{"compound": "ScGa2Al2N5", "space_group": "R3m", "method": "SevenNet-l3i5 (machine-learned potential)", "volume of the unit cell (hexagonal axes) [Å³]": 357.2, "number of atoms in the cell": 30}
{"compound": "FeGa₃Mn₃Ni₃Ru₂", "space_group": "#44", "method": "HSE06", "unit cell volume [Å³]": 312.3, "number of atoms in the cell": 24}
{"compound": "Ca₄CuGa₃", "space_group": "#38", "method": "r2SCAN+rVV10", "volume of the conventional unit cell (16 atoms) [Å³]": 400.3}
{"compound": "Ga₃Tb", "space_group": "#221", "method": "r2SCAN", "unit-cell volume [Å³]": 76.52, "number of formula units Z": 1}
{"compound": "PbRh₁₀Sn", "space_group": "#12", "method": "HSE06", "unit cell volume (24 atoms) [Å³]": 351.3, "volume per atom [Å³]": 14.64}
{"compound": "RbScS2O8", "space_group": "P-3m1", "method": "PBEsol", "unit-cell volume (12 atoms) [Å³]": 191.0, "volume per atom [Å³]": 15.92}
{"compound": "O₈SiSrV₂", "space_group": "#147", "method": "LDA+U", "unit cell volume (Z = 1) [Å³]": 145.5}
{"compound": "KNbO₂", "space_group": "#160", "method": "PBEsol", "unit cell volume (hexagonal axes) [Å³]": 150.0, "number of formula units Z": 3}
{"compound": "L12 Co₃Ti", "space_group": "#221", "method": "PBE", "volume of the conventional unit cell [Å³]": 46.86, "number of atoms in the cell": 4}
{"compound": "diniobium pentoxide", "space_group": "#55", "method": "r2SCAN", "volume of the conventional unit cell (14 atoms) [Å³]": 240.6}
{"compound": "Al₆CaIr", "space_group": "#123", "method": "r2SCAN", "unit cell volume (Z = 1) [Å³]": 154.0}
{"compound": "Ca2ScNbO6", "space_group": "Pmm2", "method": "SevenNet-0 (machine-learned potential)", "unit cell volume [Å³]": 140.3, "number of formula units Z": 1}
{"compound": "AlInN₄Sc₂", "space_group": "#10", "method": "SG4", "unit cell volume [Å³]": 86.82, "number of atoms in the cell": 8}
{"compound": "Ga₃Pu", "space_group": "#221", "method": "PET-OMat-S (machine-learned potential)", "cell volume [Å³]": 78.41, "number of formula units Z": 1, "volume per atom [Å³]": 19.60}
{"compound": "Ge₂MnVZr₂", "space_group": "#115", "method": "r2SCAN", "unit cell volume [Å³]": 103.0, "number of formula units Z": 1}
{"compound": "Cd₃MgSSe₃", "space_group": "#156", "method": "PBEsol", "cell volume (8 atoms) [Å³]": 213.3, "volume per atom [Å³]": 26.67}